Task: estimate the r2SCAN result for rhombohedral Ag6SnF12 (space group R-3, No. 148).
Answer: phonon band centre 188 cm^-1, Debye temperature from the first moment of the phonon density of states 361 K, widest gap in the phonon density of states 72 cm^-1, zero-point energy 35.0 meV atom⁻¹ and specific heat capacity at constant volume cV (T = 298 K) 0.434 kJ/(kg K)